DFT results

CrRuAl3 in P4mm by DFT-r2SCAN -> V/N 14 Å^3/atom
Rb2Pt3S4 in Fmmm, #69, mobile electrons by HSE06+SOC -> thermopower S with 1e+18 carriers/cm³ at room temperature -588 μV/K, thermopower S with 1e+19 carriers/cm³ at room temperature -392 μV/K, thermopower S with 1e+20 carriers/cm³ at room temperature -210 μV/K, thermopower S with 1e+21 carriers/cm³ at room temperature -79 μV/K
BaTi4O9 in Pmmn, #59, F substituting for O (FO), atomic position 4e: 0.25, 0.6, 0.94 by r2SCAN with HSE06 band edges (remark: further charges may be stable) -> (+/0) level relative to the valence band maximum 3.78 eV, (+/0) level's depth below the conduction band minimum 0.65 eV
a-ZnO-Ga2O3-SiO2 (molar ratio 69:19:11.9) by r2SCAN+rVV10 (remark: a learned potential made the glass; this method failed its lab check; its conductivities tend to be low) -> harmonic (Allen-Feldman) thermal conductivity at 600 K 0.819 W/m-K